Calculated properties

Within DFT-PBEsol, trigonal InSrCsBr₆ [P312] (remark: doubtful) is found to have a hole mass (harmonic mean over directions) of 9.069 m_e.

Within DFT-PBEsol, tetragonal Sr₂Ba₂As₂O [I4/mmm] is found to have a hole mass (harmonic mean over directions) of 0.230 m_e, a shear modulus (Hill average) of 29.81 GPa, a Young's modulus (Hill average) of 73.98 GPa, an elastic constant C11 of 101.2 GPa and an elastic constant C12 of 24.34 GPa.

rhombohedral CsS₃F [R3m] was studied in DFT-PBEsol (remark: doubtful), where its hole mass (harmonic mean over directions) equals 5.189 m_e.

monoclinic AuCuS₄Cl₂ [C2] was studied in DFT (LDA) (remark: doubtful), where its hole mass (harmonic mean over directions) equals 1.112 m_e.

Within optB88-vdW, tetragonal PbAuSeF [P4/nmm] (on the lattice of AgPbSeF) is found to have a hole mass (harmonic mean over directions) of 0.418 m_e.

Within DFT-PBEsol, monoclinic ThAg₂Cs₂S₄ [C2/m] (remark: doubtful) is found to have a hole mass (harmonic mean over directions) of 0.935 m_e.

Within LAK, SrZrN2 [I-42d] (at 3 GPa) is found to have a hole mass (harmonic mean over directions) of 1.128 m_e.

Within DFT-PBEsol, monoclinic ZnTeO₄ [P2/c] (remark: doubtful) is found to have a hole mass (harmonic mean over directions) of 1.687 m_e.

Within r²SCAN+D3(BJ), Al2GeSe [I-42d] (-1.6% biaxial strain in the (001) plane) is found to have a hole mass (harmonic mean over directions) of 0.472 m_e, an energy relative to the unstrained cell of 4.052 meV/atom and a mean in-plane stress, positive in tension of -1.718 GPa.

Within mBJ, rhombohedral LaSrNO [R3m] is found to have a hole mass (harmonic mean over directions) of 1.808 m_e.

Within DFT-r2SCAN, orthorhombic HfCuInSe₃ [Cmcm] (remark: doubtful) is found to have a hole mass (harmonic mean over directions) of 0.306 m_e.

triclinic HfPbSe₃ [P1̄] was studied in optPBE-vdW (remark: doubtful: the gap is so narrow that the bands may be inverted), where its hole mass (harmonic mean over directions) equals 0.545 m_e.

Within r²SCAN+D3(BJ)-ATM, trigonal Ta₃NaCs₂O₉ [P3̄m1] (remark: doubtful) is found to have a hole mass (harmonic mean over directions) of 1.514 m_e.

rhombohedral silver cyanide [R3m] was studied in r²SCAN+rVV10, where its hole mass (harmonic mean over directions) equals 1.343 m_e.

Within DFT (LDA), Li2SiSe2S [Cc] (remark: doubtful) is found to have a hole mass (harmonic mean over directions) of 1.896 m_e.

orthorhombic Zn₃HgS₂Se₂ [Pmm2] was studied in DFT (LDA), where its hole mass (harmonic mean over directions) equals 0.225 m_e.

Within DFT-PBEsol, a sheet of Sn2SSe (+2.25% biaxial strain in its plane) is found to have a hole mass (harmonic mean over directions) of 0.205 m_e, an energy relative to the unstrained cell of 7.799 meV/atom and a mean in-plane stress, positive in tension of 1.213 N/m.

rhombohedral SrLi₂Na₂P₂ [R3̄m] was studied in HSE12s (remark: doubtful), where its hole mass (harmonic mean over directions) equals 0.450 m_e.

Within DFT-r2SCAN, tetragonal UNa₂F₈ [I4/mmm] (+3.6% biaxial strain in the (001) plane, other dimensions held) is found to have a hole mass (harmonic mean over directions) of 4.543 m_e, an energy relative to the unstrained cell of 5.190 meV/atom and a mean in-plane stress, positive in tension of 1.443 GPa.

Within DFT-PBEsol, orthorhombic PtK₂I₃Br [Amm2] (remark: doubtful) is found to have a hole mass (harmonic mean over directions) of 2.174 m_e.

Within rev-vdW-DF2, MgGeAs2 [Pna21] is found to have a hole mass (harmonic mean over directions) of 0.175 m_e.

Within r²SCAN+SOC, AuSiAs [R3m] is found to have a hole mass (harmonic mean over directions) of 0.259 m_e.

A free-standing 2D crystal of In₂Si₂TeS₅ was studied in DFT-PBEsol, where its hole mass (harmonic mean over directions) equals 0.497 m_e.

Within PBEsol+D3(BJ), tetragonal SrRb₂F₂I₂ [I4/mmm] (on the lattice of Rb2CaF2I2) is found to have a hole mass (harmonic mean over directions) of 0.898 m_e.

rhombohedral PbNiCl₆ [R3̄] was studied in EV93, where its hole mass (harmonic mean over directions) equals 1.591 m_e.

monoclinic Al₂In₂Te₃S₃ [Cm] was studied in r²SCAN+D3(BJ), where its hole mass (harmonic mean over directions) equals 0.474 m_e and its highest zone-centre vibration of the computed cell equals 450.6 cm⁻¹.

Ga2TeS [C2/m] was studied in MGGAC, where its hole mass (harmonic mean over directions) equals 0.460 m_e.

Within rSCAN, monoclinic Ga₅P₃As₂ [C2] (-3% biaxial strain in the (010) plane) is found to have a hole mass (harmonic mean over directions) of 0.200 m_e.

Within HISS, Ba4AsBiO [I4mm] is found to have a hole mass (harmonic mean over directions) of 0.314 m_e, a shear modulus (Hill average) of 20.83 GPa, a Young's modulus (Hill average) of 52.53 GPa, an elastic constant C11 of 65.98 GPa, an elastic constant C12 of 25.85 GPa and an elastic constant C13 of 20.72 GPa.

trigonal Bi₂STeBr₂ [P3m1] was studied in r²SCAN+D3(BJ), where its hole mass (harmonic mean over directions) equals 1.309 m_e.